Simulation summary

| formula | system | functional | remark | (S²σ/τ)_max at T = 300 K [×10¹⁰ W/(m K² s)] | (S²σ/τ)_max at T = 600 K [×10¹⁰ W/(m K² s)] | (S²σ/τ)_max at T = 900 K [×10¹⁰ W/(m K² s)] |
|---|---|---|---|---|---|---|
| α-CsSnBr3 | hole-type charge carriers | r2SCAN+SOC | The undoped crystal's own electrons and holes change the coefficient by 10 μV/K or more up to 10¹⁸ per cm³ at 600 K and up to 10¹⁸ at 900 K, and the second set's often at heavier doping and lower temperature too. Those values hang on the gap, and on giving electrons and holes the same relaxation time. r2SCAN usually makes a gap too narrow. HSE06 gives these bands a gap of 0.34 eV | 0.62 | 2.2 | 5.0 |